- half-Heusler SnCoTa in #216, As on the Sn site (As(Sn)): r2SCAN with HSE06 band edges (remark: further charges may be stable) (+/0) CTL above the VBM 1.51 eV, (+/0) CTL below the CBM 0.02 eV
- SnSiSe3 in #14, F on the Se site (F(Se)), at (0.51, 0.72, 0.81) on a 4e lattice site: r2SCAN+rVV10 with HSE06 band edges (+/-) CTL above the VBM 1.05 eV, (+/-) CTL below the CBM 1.16 eV
- Ga3Sr3SbSi2O14 in #150, Sr vacancy (V(Sr)): DD-RSH-CAM (-/2-) CTL above the VBM 2.88 eV, (-/2-) CTL below the CBM 4.72 eV
- Ag8GeS6 in #33, F on the S site (F(S)), 4a site at (0.24, 0.73, 0.11): r2SCAN with HSE06 band edges (+/0) CTL above the VBM 1.52 eV, (+/0) CTL below the CBM 0.01 eV
- Hf7Ca2O16 in #148, vanadium on the Hf site, 3a site at (0, 0, 0): HSE06 hybrid DFT (2-/3-) CTL above the VBM 5.48 eV, (2-/3-) CTL below the CBM 0.50 eV
- AlPS4 in P-42c, Cl on S's site: HSE06 hybrid DFT (+/0) CTL above the VBM 1.20 eV, (+/0) CTL below the CBM 2.52 eV, (0/-) CTL above the VBM 1.96 eV, (0/-) CTL below the CBM 1.77 eV
- NiYSb in #216, Sn on the Sb site (Sn(Sb)): r2SCAN with HSE06 band edges (0/-) CTL above the VBM 0.02 eV, (0/-) CTL below the CBM 0.42 eV
- SnKPS4 in #14, F on the S site (F(S)), at (0.39, 0.75, 0.85) on a 4e lattice site: HSE06 hybrid DFT (+/-) CTL above the VBM 1.38 eV, (+/-) CTL below the CBM 1.18 eV
- Al5As3S3 in #25, O on the As site (O(As)), Wyck. 1c, x/a = 0.5, y/b = 0, z/c = 0.26: r2SCAN with HSE06 band edges (remark: further charges may be stable) (+/-) CTL above the VBM 1.40 eV, (+/-) CTL below the CBM 0.90 eV
- In2Ba3O6 in #139, In-on-Ba antisite (In(Ba)), 2a site at (0, 0, 0): r2SCAN with HSE06 band edges (+/0) CTL above the VBM 2.09 eV, (+/0) CTL below the CBM 0.01 eV
- Mg(NH3)2Cl2 in C2/m, Pr on Mg's site: r2SCAN+rVV10 with HSE06 band edges (remark: The perfect crystal gains by a distortion that a defect or a carrier set off in another calculation, so it is probably unstable at 0 K, and these numbers are for the undistorted form; 4f levels left out) (+/0) CTL above the VBM 5.08 eV, (+/0) CTL below the CBM 1.29 eV
- 4H-SiC in #186, P–Cl complex (P(C)–Cl(C)): HSE06 hybrid DFT (remark: at or just beyond a band edge in HSE06) (-/2-) CTL above the VBM 3.23 eV, (-/2-) CTL below the CBM -0.09 eV